Computed values

Mo0.75V2.25Ge in Pm-3n, disordered solid solution by r2SCAN -> average volume per atom 13.7 Å³/atom
tetragonal intermetallic Ag2Au in I4/mmm, +2% (001) biaxial strain by EAM (force field) -> lowest q = 0 optical phonon frequency ν_opt (minus sign if imaginary) 87.34 cm^-1
orthorhombic barium yttrium indium sulfide (Ba2YInS5) in Cmc21, electron transport by r2SCAN + SOC -> peak thermoelectric power factor per relaxation time at 300 K for a thermopower magnitude of 100 μV/K or more 2.7 ×10¹⁰ W/(m K² s), peak thermoelectric power factor per relaxation time at 600 K for a thermopower magnitude of 100 μV/K or more 10 ×10¹⁰ W/(m K² s)
triclinic C24H36N2O6 in P-1 by r2SCAN+rVV10 -> electron effective mass me* at 8° from c 1.9 m₀, conduction-band effective mass at 14° from [1−10] 4.4 m₀, conduction-band effective mass at 10° from [110] 42 m₀